Co6SiGe (Fm-3m) by PBEsol+DMFT => electronic heat capacity coefficient γ 79.552 mJ/(mol K²)
CoCu3In4 (No. 123) by PBEsol+DMFT => electronic heat capacity coefficient γ 16.568 mJ/(mol K²)
Rh4Cu (I4/m) by PBEsol+DMFT => electronic heat capacity coefficient γ 17.485 mJ/(mol K²); vs experimental value: Rh0.8Cu0.2 (alloy, Fm-3m): Sommerfeld coefficient = 2.7 mJ/(mol K²) (low-temperature heat capacity)
LaIrRhSnP (P4/nmm), (100) surface, 4.1 Å film by PBEsol+DMFT => electronic heat capacity coefficient γ 7.710 mJ/(mol K²)
RhPtO2 (No. 166) by PBEsol+DMFT (remark: doubtful: the k-mesh, or the interpolation on it, may be too coarse) => electronic heat capacity coefficient γ 1.116 mJ/(mol K²)
MgNb2Ir3 (No. 123) by PBEsol+DMFT => electronic heat capacity coefficient γ 12.900 mJ/(mol K²)
ZrV4W (No. 216), pressurized to 3 GPa by PBEsol+DMFT => electronic heat capacity coefficient γ 30.066 mJ/(mol K²)
Sc2Rh4Zn2B (No. 139) by PBEsol+DMFT => electronic heat capacity coefficient γ 8.865 mJ/(mol K²)
Hf3V2C2N3 (No. 160) by PBEsol+DMFT => electronic heat capacity coefficient γ 10.00 mJ/(mol K²)
MnAl4 (No. 229) by PBEsol+DMFT => electronic heat capacity coefficient γ 14.205 mJ/(mol K²)
TiCrN (P4/nmm) by PBEsol+DMFT => electronic heat capacity coefficient γ 5.394 mJ/(mol K²)
V4SnC2Se (P-6m2), (11-20) surface, 4.6 Å film by PBEsol+DMFT => electronic heat capacity coefficient γ 14.288 mJ/(mol K²)